Computed values

r2SCAN predicts that copper disulfide (CuS₂) (space group Pnnm, No. 58) has a cell volume of 98.28 Å³, a number of atoms in the cell of 6 and a volume per atom of 16.38 Å³.